Simulation summary

[r²SCAN] Sr₃NiZn₂ in No. 62: average QTAIM charge of Sr = 1.20 e, average QTAIM charge of Ni = -1.14 e, average QTAIM charge of Zn = -1.23 e
[r²SCAN+rVV10] C₂₉H₂₀CoN₂O₃P in No. 5: main component Vzz of the EFG tensor at N = -7.57 ×10²¹ V/m², quadrupole asymmetry parameter for nitrogen = 0.02, size of the N NMR quadrupolar coupling CQ = 3.74 MHz, max. NQR freq. (N) = 2.82 MHz, main component Vzz of the EFG tensor at Co = 11.0 ×10²¹ V/m², quadrupole asymmetry parameter for cobalt = 0.07